First-principles data

compound, symmetry, case, functional, remark, result
Si (silicon), -, C–Cu defect pair (C_Si–Cu_i), DFT (r2SCAN), -, binding energy (positive if they attract) (C_Si(0) + Cu_i(+1) → C_Si–Cu_i(+1)) -0.02 eV
bixbyite indium oxide, Ia-3, C–vacancy defect pair (C_O–V_O), PBE0, C_O–v_O(+6) may not be converged; the host may rearrange around C_O(+4), binding energy (positive if they attract) (C_O(+4) + v_O(+2) → C_O–v_O(+6)) -1.61 eV